[r²SCAN] LaBiSnO6 (P-31c, No. 163), at 600 K: cubic forces at classical thermal displacements percent of harmonic = 21, four phonon percent of heat carrying phonons scattering = 7, tunnelling percent of conductivity = 13
[r²SCAN] L12 MnPt3 (Pm-3m), at 600 K: cubic forces at classical thermal displacements percent of harmonic = 22, four phonon percent of heat carrying phonons scattering = 11, tunnelling percent of conductivity = 4
[r²SCAN] body-centered cubic Ta, at 300 K: cubic forces at classical thermal displacements percent of harmonic = 12, four phonon percent of heat carrying phonons scattering = 22, tunnelling percent of conductivity = 0.00
[r²SCAN] CsSc5S8 (C2/m), at 600 K: cubic forces at classical thermal displacements percent of harmonic = 26, four phonon percent of heat carrying phonons scattering = 16, tunnelling percent of conductivity = 19
[r²SCAN+rVV10] WMoTeSeS2 (P3m1, No. 156), at 300 K: cubic forces at classical thermal displacements percent of harmonic = 12, four phonon percent of heat carrying phonons scattering = 3, tunnelling percent of conductivity = 0.00
[r²SCAN+U] Ta2VO6 (P42/mnm, No. 136), at 600 K: cubic forces at classical thermal displacements percent of harmonic = 22, four phonon percent of heat carrying phonons scattering = 19, tunnelling percent of conductivity = 16
[r²SCAN] Cu4HfS4 (I-42m, No. 121), at 300 K: cubic forces at classical thermal displacements percent of harmonic = 20, four phonon percent of heat carrying phonons scattering = 16, tunnelling percent of conductivity = 12
[r²SCAN+rVV10] Y2NBr2Cl (C2/m, No. 12), at 300 K: cubic forces at classical thermal displacements percent of harmonic = 16, four phonon percent of heat carrying phonons scattering = 5, tunnelling percent of conductivity = 4
[r²SCAN] Na2Si2O5 (Pbcn), at 300 K: cubic forces at classical thermal displacements percent of harmonic = 14
[r²SCAN] InTa7O19 (P-6c2, No. 188), at 300 K: cubic forces at classical thermal displacements percent of harmonic = 12, four phonon percent of heat carrying phonons scattering = 15, tunnelling percent of conductivity = 56
[r²SCAN] Mg3ZnO4 (P4/mmm), at 600 K: cubic forces at classical thermal displacements percent of harmonic = 19, four phonon percent of heat carrying phonons scattering = 15, tunnelling percent of conductivity = 8
[r²SCAN+rVV10] CsDyZnTe3 (Cmcm, No. 63), at 300 K: cubic forces at classical thermal displacements percent of harmonic = 22, four phonon percent of heat carrying phonons scattering = 11, tunnelling percent of conductivity = 7
[r²SCAN] SrRhGe3 (I4mm, No. 107), at 300 K: cubic forces at classical thermal displacements percent of harmonic = 20, four phonon percent of heat carrying phonons scattering = 8, tunnelling percent of conductivity = 3
[r²SCAN+rVV10] K2MnTe2 (Ibam, No. 72), at 300 K: cubic forces at classical thermal displacements percent of harmonic = 26, four phonon percent of heat carrying phonons scattering = 13, tunnelling percent of conductivity = 8
[r²SCAN] BaY2PtO5 (P4/mbm, No. 127), at 300 K: cubic forces at classical thermal displacements percent of harmonic = 15, four phonon percent of heat carrying phonons scattering = 10, tunnelling percent of conductivity = 16
[r²SCAN] kagome Fe3Sn2 (R-3m), at 300 K: cubic forces at classical thermal displacements percent of harmonic = 18, four phonon percent of heat carrying phonons scattering = 7, tunnelling percent of conductivity = 15
[r²SCAN] fergusonite GdTaO4 (C2/c, No. 15), at 600 K: cubic forces at classical thermal displacements percent of harmonic = 20, four phonon percent of heat carrying phonons scattering = 11, tunnelling percent of conductivity = 19
[r²SCAN] coesite (SiO2) (C2/c), at 300 K: cubic forces at classical thermal displacements percent of harmonic = 13, four phonon percent of heat carrying phonons scattering = 18, tunnelling percent of conductivity = 7
[r²SCAN] CaY2Ge4O12 (Cmme), at 600 K: cubic forces at classical thermal displacements percent of harmonic = 21, four phonon percent of heat carrying phonons scattering = 11, tunnelling percent of conductivity = 40
[r²SCAN] A-type La2O3, at 300 K: cubic forces at classical thermal displacements percent of harmonic = 15, four phonon percent of heat carrying phonons scattering = 13, tunnelling percent of conductivity = 7
[r²SCAN+rVV10] Cs2LiVS4 (Fddd, No. 70), at 300 K: cubic forces at classical thermal displacements percent of harmonic = 21, four phonon percent of heat carrying phonons scattering = 24, tunnelling percent of conductivity = 19
[r²SCAN] RuIrF6 (R-3, No. 148), at 300 K: cubic forces at classical thermal displacements percent of harmonic = 17, four phonon percent of heat carrying phonons scattering = 10, tunnelling percent of conductivity = 2
[r²SCAN] BaGa2O4 (P63, No. 173), at 300 K: cubic forces at classical thermal displacements percent of harmonic = 17, four phonon percent of heat carrying phonons scattering = 17, tunnelling percent of conductivity = 49
[r²SCAN+rVV10] BaS2 (C2/c, No. 15), at 300 K: cubic forces at classical thermal displacements percent of harmonic = 24, four phonon percent of heat carrying phonons scattering = 10, tunnelling percent of conductivity = 3